Computed values

strained cells' stresses (r²SCAN+rVV10) predicts that stannum indium sulfide (In₄SnS₈) [R3m] (temperature: 600, carriers: holes, doping: 19) has a longitudinal modulus, as AMSET was given it of 90 GPa.